First-principles data

r2SCAN with spin–orbit coupling gives tetragonal Co4ZrSc3 (P4/mmm) a magnetic anisotropy constant of 0.074 MJ/m³ and a spin magnetisation of 0.15 T.
HSE06 hybrid DFT gives a neutral vacant Cd site (Va_Cd) in rhombohedral CdK4Br6 (R-3c) (44-atom supercell, referenced to the pure elements) (remark: doubtful: it includes the strain energy of another functional's geometry) a defect formation energy of 5.79 eV.
r2SCAN+rVV10 predicts that BN(110) [F-43m] with a Mo(110) [Im-3m] overlayer has a shortest distance across of 2.10 Å and an interface dipole of -0.393 eV.
r2SCAN meta-GGA predicts that tetragonal Al4Cr2Zr (I4/mmm) has a states at the Fermi level of 0.16 per eV per atom.
r2SCAN meta-GGA predicts that monoclinic Pb2TeO5 (C2/c) has a mean longitudinal polar phonon of 48 meV.
r2SCAN meta-GGA predicts that tetragonal Ir2MgSi (P4/mmm) has an electrons per atom (filled shells, Ir 5d) of 8.3, a band centre from the Fermi level (filled shells, Ir 5d) of -3.35 eV, an electrons per atom (filled shells, Si 3p) of 2.8 and a band centre from the Fermi level (filled shells, Si 3p) of -5.77 eV.
r2SCAN meta-GGA gives orthorhombic NiCuAsS2 (Cmc21) an interband ε2 (3 eV) of 11 and an interband ε2 (5 eV) of 3.7.
HSE06 with spin–orbit coupling predicts that cubic rubidium lead trichloride has a undoped Seebeck coefficient (900 K) of 74 μV/K.
r2SCAN with spin–orbit coupling predicts that holes in baddeleyite-type NbON (P21/c) has a Seebeck coefficient at 300 K (doping 1e+18 per cm³) of 632 μV/K, a Seebeck coefficient at 300 K (doping 1e+19 per cm³) of 434 μV/K, a Seebeck coefficient at 300 K (doping 1e+20 per cm³) of 241 μV/K and a Seebeck coefficient at 300 K (doping 1e+21 per cm³) of 95 μV/K.
r2SCAN+rVV10 gives monoclinic UK2Te3 (C2/m) a calculated band gap of 0.38 eV.
r2SCAN+U predicts that cubic CrCu6O8 (Pm-3) has an electrons per atom (filled shells, Cu 3d) of 9.2, a band centre from the valence band top (filled shells, Cu 3d) of -4.10 eV, an electrons per atom (filled shells, Cr 3d) of 4.0, a band centre from the valence band top (filled shells, Cr 3d) of -3.32 eV, an electrons per atom (filled shells, O 2p) of 5.0 and a band centre from the valence band top (filled shells, O 2p) of -3.86 eV.
r2SCAN with spin–orbit coupling predicts that tetragonal In4CuAg3Te8 (P-4) has a valence split off energy of 0.58 eV, a valence spin splitting of 0.00 meV, a valence spin splitting coefficient α of 0.10 eV Å and a conduction spin splitting of 0.00 meV.